Computed values

compound  symmetry  system  method  remark  result
Ca4Ga2Al  R-3m  -  HSE06  -  lowest zone-centre optic mode frequency (negative when imaginary) 88.48 1/cm
Sr2Ni3  Immm, No. 71  -  PBEsol  -  lowest zone-centre optic mode frequency (negative when imaginary) 95.56 1/cm; electron-phonon coupling parameter 0.172; electron mean free path at 300 K 10.44 nm
NiAu4S3  Pm, No. 6  -  r2SCAN+rVV10  -  largest local moment 1.23 Bohr magnetons; volume magnetization μ_0M 0.00 T; unsigned degree of spin polarisation at E_F 0.00 %; FM stabilisation energy against the most favourable competing order -87 meV per magnetic atom
ordered LaIn0.8Al0.2  P4/mmm, No. 123  -  r2SCAN  -  imaginary part of the dielectric constant due to interband transitions at 3 eV 9.5; imaginary part of the dielectric constant due to interband transitions at 5 eV 5.3
Ba3Si4P6  P2_1/m, No. 11  calculated at 600 K  r2SCAN  -  median phonon MFP for thermal transport 3.5 nm; thermal-conductivity-weighted median phonon group velocity 2.3 km/s; thermal-conductivity-weighted median phonon lifetime 2.1 ps
NiTh4N3(131) surface  Cmcm, No. 63  spin-paired calculation  r2SCAN  -  work function 2.53 eV
CaAg2Ge  Cm, No. 8  -  r2SCAN  -  bare conduction-electron plasma energy E_p 3.17 eV; minimum principal-axis bare plasma energy ħω_p,min 2.52 eV; lowest plasmon energy ħω_pl 11.63 eV; absorptance averaged over the solar spectrum in the opaque limit 44 %; VLT (10 nm film) 27 %; spectral extent of optical hyperbolicity 0.00 eV
Sc4CoGa3  P4/mmm  -  r2SCAN  -  partial DOS of Sc 3d states at E_F per eV and Sc atom 0.44; partial DOS of Co 3d states at E_F per eV and Co atom 0.11; partial DOS of Ga 4s states at E_F per eV and Ga atom 0.028; partial DOS of Ga 4p states at E_F per eV and Ga atom 0.15
Hf3SiO8  P-43m, No. 215  electrons as charge carriers  r2SCAN + SOC  -  Seebeck coefficient S at T = 300 K and doping concentration 1e+18 cm⁻³ -657 μV/K; Seebeck coefficient S at T = 300 K and doping concentration 1e+19 cm⁻³ -459 μV/K; Seebeck coefficient S at T = 300 K and doping concentration 1e+20 cm⁻³ -264 μV/K; Seebeck coefficient S at T = 300 K and doping concentration 1e+21 cm⁻³ -100 μV/K
FeC2  Pmmn  -  r2SCAN+SOC  -  D(E) averaged from about 0.4 eV below to about 0.4 eV above E_F 0.502 states/eV per atom; maximum spin magnetic moment on a single atom 2.029 Bohr magnetons; maximum absolute m_orb over all atomic sites 0.090 Bohr magnetons
SrCu3Si2  P6/mmm, No. 191  at the lattice parameters of SrPt3Si2  revTPSS  -  D(E) averaged from about 0.2 eV below to about 0.2 eV above E_F 0.430 states/eV per atom
tetragonal BaSnF4  -  -  HSE06  -  theoretical E_gap 4.40 eV
LiAuTe2  P3m1, No. 156  -  OFR2  -  atomic volume 27.8 Å³/atom
YCoRuGa2  I-4m2  -  r2SCAN  -  enthalpy of formation -0.39 eV/atom
Sr2NiIr2  Immm, No. 71  -  r2SCAN  -  enthalpy of formation -0.26 eV/atom
amorphous Si36Al31La25Ta8 oxynitride with 18% N  -  -  HSE06  a learned potential made the glass  theoretical energy gap including band tails 4.449 eV
beta-SrSi2  -  spin-orbit: if heavy  r2SCAN with the coupling to phonons  -  γ (r2SCAN, with SOC correction if any) 2.76 mJ/(mol K²)
MgAg7Al4  P-3m1, No. 164  -  r2SCAN  -  reflectance at a wavelength of 450 nm 65 %; reflectance at a wavelength of 550 nm 63 %; reflectance at a wavelength of 633 nm 61 %; reflectance at a wavelength of 650 nm 60 %
BaTe  Pm-3m  holes  HSE06 + SOC  -  Seebeck coefficient S at T = 600 K and doping concentration 1e+18 cm⁻³ 586 μV/K; Seebeck coefficient S at T = 600 K and doping concentration 1e+19 cm⁻³ 390 μV/K; Seebeck coefficient S at T = 600 K and doping concentration 1e+20 cm⁻³ 209 μV/K; Seebeck coefficient S at T = 600 K and doping concentration 1e+21 cm⁻³ 85 μV/K
LiHgPu2O8  Cmmm  -  r2SCAN+U  -  average Bader charge of Li 0.93 e; average Bader charge of Hg 1.16 e; average Bader charge of Pu 2.75 e; average Bader charge of O -0.95 e
Hf5Te4  I4/m  +1% biaxial strain in the (001) plane  r2SCAN  -  strain along the (001) plane normal -1.297 %
MgP4O11  P2_1/c, No. 14  -  r2SCAN  -  hull distance 0.0 meV/atom; cohesion energy 5.31 eV/atom; calculated density 2.58 g/cm3
AgIrCl6  C2  -  r2SCAN+rVV10  -  exfoliation energy 14.6 meV/Å^2; layer exfoliation energy (ΔE_exf) 62 meV/atom; single-layer ionization energy (IE) 7.15 eV
MgHgSn2As4  I-4, No. 82  H at an interstitial site, in the growth regime where the defect forms most readily  r2SCAN+rVV10 with HSE06 band edges  -  ΔE_f(q = +1) with the Fermi energy at the VBM 0.72 eV; ΔE_f(q = 0) with the Fermi energy at the VBM 1.17 eV
FeHBr4  Cc  -  r2SCAN+U+rVV10  -  density-of-states mass of conduction electrons 16 m_e; N_C (300 K) 1.6e+21 cm^-3; ΔE to next CB (same spin) 0.00 eV; effective mass of holes 9.1 m_e; density of states effective mass of holes 8.2 m_e; effective density of states in the valence band at 300 K 5.9e+20 cm^-3
MgLa2Y  I-4m2, No. 119  -  OFR2  -  atomic volume 31.3 Å³/atom
BaAg2GaSn  P4/nmm, No. 129  -  r2SCAN  -  electric field gradient V_zz at Ba 0.00 ×10²¹ V/m²; electric field gradient V_zz at Ga -2.28 ×10²¹ V/m²; electric field gradient asymmetry η at the gallium nucleus 0.00; absolute value of the nuclear quadrupole coupling constant of gallium 9.41 MHz; position of the highest-frequency peak in the gallium NQR spectrum 4.71 MHz; electric field gradient V_zz at Sn -18.7 ×10²¹ V/m²
TiIrCoGe  I-4m2, No. 119  +1% [001] uniaxial strain  PBEsol  -  lowest zone-centre optic mode frequency (negative when imaginary) 118.0 1/cm
TiN (100) (Fm-3m)/Na3AgO2 (110) (Ibam) interface  -  -  r2SCAN+rVV10  this method failed a lab check: work of separation  work of separation 1.18 J/m^2
YScIn2N4  I4/mmm  -  PET-OMat-S+D3(BJ) (machine-learned potential)  -  enthalpy of formation -0.90 eV/atom
Sr3LaY2Te6  C2/m, No. 12  -  r2SCAN+rVV10  -  ρλ along the worst axis 33.3 ×10⁻¹⁶ Ω m²
MgZn6Ga2  Immm, No. 71  -  r2SCAN  -  CIELAB lightness L* 94; a* coordinate in CIELAB color space 0.00; b* coordinate in CIELAB colour space 1; colour coordinate C* (CIELAB) 1